Simulation summary

Q: What does r²SCAN give for Ti3Co2NiSi3 (Cm, no. 8) (+0.75% isotropic strain within the (001) plane)?
A: The distance from cobalt to the furthest atom in its first coordination sphere is 2.569 Å and the strain along the (001) plane normal is -0.860 %.